Computed values

When Ir5Mo [P-62m] is calculated with r2SCAN meta-GGA, the ħω_p is 5.42 eV, the root-mean-square Fermi velocity is 4.86 ×10⁵ m/s, the resistivity–mean free path product (ρλ) is 8.97 ×10⁻¹⁶ Ω m², the minimum plasma frequency is 4.57 eV, the largest intraband plasma frequency is 6.81 eV and the product of resistivity and electron mean free path along the most favourable axis is 5.39 ×10⁻¹⁶ Ω m².